According to r2SCAN+D3(BJ), ZrPtSe₃Te (space group Cm) has a shortest center-to-vertex distance in the Se coordination polyhedron of 2.531 Å and a longest Se bond length in the first coordination shell of 2.792 Å.